formula & space group & theory & E$_{hull}$ [meV atom⁻¹] & E$_{coh}$ per atom [eV per atom] & Fermi-level density of states [per eV per atom] & unrenormalised electronic heat capacity coefficient [mJ/(mol K²)] & mass per unit volume [g cm⁻³] & energy of formation including the spin-orbit interaction [eV per atom] \\
\hline
Y$_{4}$SnSbSe$_{2}$ & P2/m & r2SCAN+rVV10 & 22 & 5.24 & 0.24 & 4.64 & 5.83 & -1.615 \\